Calculated properties

MACE-MPA-0 (machine-learned potential) gives NpOs2Si2 in I4/mmm, no. 139 a unit-cell volume of 169.9 Å³, a number of atoms in the cell of 10 and a volume per atom of 16.99 Å³. PET-MAD-S 1.6 (machine-learned potential) predicts that Au in Fm-3m has a unit-cell volume (4 atoms) of 71.27 Å³. DFT-PBE predicts that TiAgAl in I4mm has a unit-cell volume of 99.47 Å³ and a number of formula units Z of 2. DFT-HSE06 predicts that InGaSe3 in Cc, no. 9 has a unit-cell volume of 561.0 Å³ and a number of atoms in the cell of 20. DFT-PBEsol predicts that Mo2Cr3Fe in R-3m, no. 166 has a unit-cell volume (hexagonal axes) of 223.2 Å³ and a number of atoms in the cell of 18. PET-OMat-S (machine-learned potential) gives PtCd5 in P-6m2, no. 187 a unit-cell volume of 125.2 Å³, a number of atoms in the cell of 6 and a volume per atom of 20.86 Å³. r2SCAN+rVV10 predicts that YAl3S6 in Pa-3, no. 205 has a unit-cell volume of 1801 Å³, a number of formula units Z of 8 and a volume per atom of 22.51 Å³. DFT-PBE gives Ti2PBr in P-6m2, no. 187 a unit-cell volume of 68.19 Å³, a number of formula units Z of 1 and a volume per atom of 17.05 Å³. DFT-r2SCAN predicts that TlHBr in Immm, no. 71 has a unit-cell volume (Z = 4) of 371.3 Å³ and a volume per atom of 30.94 Å³. DFT-PBE gives Mg2Zn4S5Se in P3m1, no. 156 a unit-cell volume (Z = 1) of 260.6 Å³. DFT-PBEsol predicts that Ir3CuN in Pm-3m, no. 221 has a unit-cell volume (5 atoms) of 64.32 Å³ and a volume per atom of 12.86 Å³. DFT-r2SCAN predicts that RuPtAgGa in F-43m, no. 216 has a unit-cell volume (Z = 4) of 238.4 Å³ and a volume per atom of 14.90 Å³. OFR2 predicts that LiCuSc2Se4 in I-42m, no. 121 has a unit-cell volume of 392.3 Å³ and a number of atoms in the cell of 16. MACE-MPA-0 (machine-learned potential) gives Ga2AlInO6 in R3, no. 146 a unit-cell volume (hexagonal axes) of 310.6 Å³, a number of formula units Z of 3 and a volume per atom of 10.35 Å³. r2SCANh gives defect chalcopyrite HgIn2Te4 in I-4, no. 82 a unit-cell volume (Z = 2) of 504.6 Å³. WC gives TlSbF8 in Amm2, no. 38 (remark: doubtful: it relaxed to a cell whose proportions differ from the given one's by over 8%) a unit-cell volume (Z = 2) of 275.4 Å³. SCAN+rVV10 gives CdGePAs in I2_12_12_1, no. 24 a unit-cell volume (16 atoms) of 375.8 Å³. revPBE+D3(BJ) gives RbLuS2 in R-3m a unit-cell volume (hexagonal axes, 12 atoms) of 305.7 Å³ and a volume per atom of 25.47 Å³. DFT-r2SCAN predicts that SnGeSe2 in P4/mmm, no. 123 has a unit-cell volume of 99.04 Å³ and a number of atoms in the cell of 4. DFT-r2SCAN gives NiSnSe in Pca2_1, no. 29 a unit-cell volume (Z = 4) of 222.6 Å³. PW91 gives GaAl2Sb2As in Imm2 a unit-cell volume of 334.8 Å³ and a number of atoms in the cell of 12. DFT-HSE06 gives InAl3Sb4 in P1 a unit-cell volume of 245.2 Å³ and a number of formula units Z of 1. HSEsol predicts that TlTaSe3 in Cmc2_1, no. 36 has a unit-cell volume (Z = 4) of 526.2 Å³. r2SCANh gives InTaO3 in R3m a unit-cell volume (hexagonal axes) of 199.3 Å³ and a number of formula units Z of 3.